Calculated properties

DFT (r2SCAN) gives L12 YPt3 in Pm-3m a density of 16.28 g cm⁻³, an E_hull (compound itself excluded from the hull) of -61 meV atom⁻¹, an E_coh of 6.35 eV atom⁻¹ and a density of states at the Fermi level of 0.72 per eV per atom.

DFT (r2SCAN) predicts that BaZrTeO6 in P312 has a density of 5.15 g cm⁻³, an E_hull (compound itself excluded from the hull) of 14 meV atom⁻¹ and an E_coh of 5.54 eV atom⁻¹.

DFT (r2SCAN) predicts that LiLuTi2O6 in R3 has a density of 5.59 g cm⁻³, an E_hull (compound itself excluded from the hull) of 5 meV atom⁻¹ and an E_coh of 6.57 eV atom⁻¹.

DFT (r2SCAN) predicts that CsZnSb in P6_3/mmc has a density of 4.85 g cm⁻³, an E_hull (compound itself excluded from the hull) of -85 meV atom⁻¹ and an E_coh of 2.08 eV atom⁻¹.

DFT (PBE) predicts that Pd2SnPo in P-6m2 has a density of 9.97 g cm⁻³, an E_coh of 3.63 eV atom⁻¹ and a density of states at the Fermi level of 0.40 per eV per atom.

r²SCAN+rVV10 predicts that Tl2PdCl4 in P4/mmm has a density of 5.26 g cm⁻³, an E_hull (compound itself excluded from the hull) of 11 meV atom⁻¹ and an E_coh of 3.07 eV atom⁻¹.

r²SCAN+U predicts that MgMn(CO3)2 in R32 has a density of 3.38 g cm⁻³ and an E_hull (compound itself excluded from the hull) of 1 meV atom⁻¹.

r²SCAN+rVV10 predicts that Ba2Sb2HCl in Pm has a density of 5.14 g cm⁻³, an E_hull (compound itself excluded from the hull) of 109 meV atom⁻¹, an E_coh of 3.58 eV atom⁻¹ and a density of states at the Fermi level of 0.02 per eV per atom.

r²SCAN+rVV10 predicts that LuRuH in P4/mmm has a density of 11.72 g cm⁻³, an E_hull (compound itself excluded from the hull) of 46 meV atom⁻¹, an E_coh of 5.08 eV atom⁻¹ and a density of states at the Fermi level of 0.36 per eV per atom.

DFT (PBE) predicts that ScRu2 in Fd-3m has a density of 8.33 g cm⁻³, an E_coh of 6.21 eV atom⁻¹ and a density of states at the Fermi level of 1.13 per eV per atom.

Measurements on RbBr (Fm-3m) find a cohesive energy of 139.3 kcal/mol, or 3.02 eV per atom. Measurements on RbBr (face-centred cubic, Fm-3m) find a density of 3.35 g/cm³. r²SCAN+rVV10 gives B2 rubidium bromide a density of 4.06 g cm⁻³ and an E_coh of 3.14 eV atom⁻¹.

DFT (r2SCAN) gives KCoH8 in I-4m2 a density of 1.80 g cm⁻³ and an E_coh of 2.46 eV atom⁻¹.

r²SCAN+rVV10 gives LiRuZnSb in F-43m a density of 8.04 g cm⁻³, an E_coh of 3.11 eV atom⁻¹ and a density of states at the Fermi level of 0.628 per eV per atom.

DFT (PBEsol) predicts that Ra3Al2N4 in Pnna has a density of 7.88 g cm⁻³.

r²SCAN+rVV10 predicts that Mg3PN in I4/mcm has a density of 2.75 g cm⁻³, an E_hull (compound itself excluded from the hull) of -31 meV atom⁻¹ and an E_coh of 3.69 eV atom⁻¹.

r²SCAN+rVV10 predicts that Li2AgAl in F-43m has a density of 4.04 g cm⁻³, an E_hull (compound itself excluded from the hull) of -11 meV atom⁻¹, an E_coh of 2.75 eV atom⁻¹ and a density of states at the Fermi level of 0.31 per eV per atom.

DFT (r2SCAN) predicts that FeNiBeSi2 in P3m1 has a density of 5.30 g cm⁻³, an E_hull (compound itself excluded from the hull) of 62 meV atom⁻¹, an E_coh of 4.80 eV atom⁻¹ and a density of states at the Fermi level of 0.29 per eV per atom.

r²SCAN+U predicts that CaIrO3-type NaCoF3 has a density of 4.05 g cm⁻³ and an E_hull (compound itself excluded from the hull) of 15 meV atom⁻¹.

When Ag2S (P21/c) is measured, the cohesive energy is 3.03 eV per atom (heats of formation). When Ag2S (acanthite/argentite) is measured, the density is 7.248 g/cm³. r²SCAN+rVV10 predicts that disilver sulfide in Cmcm has a density of 7.09 g cm⁻³, an E_hull (compound itself excluded from the hull) of -46 meV atom⁻¹ and an E_coh of 3.25 eV atom⁻¹.

Experimentally, CuFeS2 (I-42d) has a density of 4.2 g/cm³ (chalcopyrite, approximate). r²SCAN+rVV10 predicts that copper iron disulfide in I-42d has a density of 4.29 g cm⁻³ and an E_coh of 4.33 eV atom⁻¹.

DFT (r2SCAN) predicts that LiCoGa2 in Fm-3m has a density of 6.97 g cm⁻³, an E_hull (compound itself excluded from the hull) of 52 meV atom⁻¹, an E_coh of 3.22 eV atom⁻¹ and a density of states at the Fermi level of 0.51 per eV per atom.

DFT (PBE) predicts that MgHg2 in Pnma has a density of 10.28 g cm⁻³, an E_hull (compound itself excluded from the hull) of 13 meV atom⁻¹, an E_coh of 0.75 eV atom⁻¹ and a density of states at the Fermi level of 0.37 per eV per atom.

r²SCAN+rVV10 predicts that TcSb2 in Pnnm has a density of 8.52 g cm⁻³, an E_coh of 4.14 eV atom⁻¹ and a density of states at the Fermi level of 0.31 per eV per atom.

DFT (r2SCAN) gives BaZnGa in Pmma a density of 5.25 g cm⁻³, an E_coh of 2.48 eV atom⁻¹ and a density of states at the Fermi level of 0.85 per eV per atom.

DFT (PBE) predicts that Sc4CuAg3 in Im-3m has a density of 6.00 g cm⁻³, an E_hull (compound itself excluded from the hull) of 17 meV atom⁻¹, an E_coh of 3.72 eV atom⁻¹ and a density of states at the Fermi level of 0.75 per eV per atom.

DFT (r2SCAN) gives Na8Cd3S7 in Imm2 a density of 2.74 g cm⁻³, an E_hull (compound itself excluded from the hull) of 47 meV atom⁻¹ and an E_coh of 2.90 eV atom⁻¹.

r²SCAN+U predicts that RbBaCoF6 in F-43m has a density of 4.88 g cm⁻³ and an E_hull (compound itself excluded from the hull) of -6 meV atom⁻¹.

DFT (r2SCAN) predicts that AcCdInO4 in P2_1/c has a density of 8.52 g cm⁻³, an E_hull (compound itself excluded from the hull) of 142 meV atom⁻¹ and an E_coh of 4.83 eV atom⁻¹.

DFT (r2SCAN) gives ordered NbCo2In0.5Ga0.5 in R-3m a density of 9.16 g cm⁻³, an E_hull (compound itself excluded from the hull) of 10 meV atom⁻¹, an E_coh of 4.86 eV atom⁻¹ and a density of states at the Fermi level of 0.20 per eV per atom.

Experimentally, OsO2 (P42/mnm) has a cohesive energy of 5.47 eV per atom (heats of formation). Experimentally, OsO2 (phase not stated) has a density of 11.4 g/cm³ (tetragonal). DFT (r2SCAN) predicts that osmium(IV) oxide in P2_1/c has a density of 11.80 g cm⁻³, an E_coh of 5.64 eV atom⁻¹ and a density of states at the Fermi level of 0.211 per eV per atom.

DFT (r2SCAN) gives Sm6MoTe2 in P-62m a density of 7.97 g cm⁻³, an E_hull (compound itself excluded from the hull) of 71 meV atom⁻¹ and a density of states at the Fermi level of 0.77 per eV per atom.

DFT (PBE) gives Rb3BF6 in Fm-3m a density of 3.88 g cm⁻³, an E_hull (compound itself excluded from the hull) of 335 meV atom⁻¹ and an E_coh of 4.09 eV atom⁻¹.